r2SCAN+rVV10 shifted to the HSE06 gap run on Sr3CaTe4 (space group No. 65) finished: refractive index extrapolated to infinite wavelength = 2.36, high-frequency relative permittivity = 5.55, index of refraction n for 589 nm light = 2.53, long-wavelength refractive-index anisotropy = 0.001, birefringence (λ = 589 nm) = 0.001, direct-transition absorption onset at α = 1 × 10⁴ cm⁻¹ = 3.20 eV
r²SCAN run on LiAc2IrO6 (space group No. 14) finished: volume per atom = 13 Å^3/atom
r²SCAN run on BaCuSn2 (space group Cmcm), (001) surface, ending in BaCuSn2 over BaCuSn2 finished: outward displacement of the outermost Ba atoms relative to the slab centre = 0.18 Å, outward displacement of the outermost Cu atoms relative to the slab centre = -0.25 Å
r2SCAN shifted to the HSE06 gap run on RbK2AgF4 (space group No. 63) finished: direct-transition absorption onset at α = 1 × 10⁴ cm⁻¹ = 4.93 eV, computed absorption edge offset above E_g = 0.36 eV, direct-transition absorption onset at α = 10 × 10⁴ cm⁻¹ = 8.16 eV, α_dir(589 nm) = 0.00 per μm, limiting efficiency of a 0.5-micrometre-thick solar cell based on the direct absorption spectrum = 0.0 %